Calculated properties

Q: What does r2SCAN give for cubic Ra₂MgNpO₆ in Fm3̄m?
A: The net moment is 0.00 μB/atom.